{"compound": "CuMgNiF6", "space_group": "P42nm", "method": "r²SCAN+U", "average Bader volume of Cu [Å^3]": 8.8, "average Bader volume of Mg [Å^3]": 4.5, "average Bader volume of Ni [Å^3]": 8.8, "average Bader volume of F [Å^3]": 12.9}
{"compound": "NaTlIn2Cl4", "space_group": "P2/m", "method": "r²SCAN+rVV10", "average Bader volume of Na [Å^3]": 10.0, "average Bader volume of Tl [Å^3]": 30.2, "average Bader volume of In [Å^3]": 30.6, "average Bader volume of Cl [Å^3]": 33.3}
{"compound": "TbAuSn", "space_group": "P63mc, hexagonal", "method": "DFT-r2SCAN", "average Bader volume of Tb [Å^3]": 17.9, "average Bader volume of Au [Å^3]": 27.4, "average Bader volume of Sn [Å^3]": 25.4}
{"compound": "Ba4SnTeBr2", "space_group": "P2/m", "method": "r²SCAN+rVV10", "average Bader volume of Ba [Å^3]": 31.7, "average Bader volume of Sn [Å^3]": 60.6, "average Bader volume of Te [Å^3]": 56.0, "average Bader volume of Br [Å^3]": 44.1}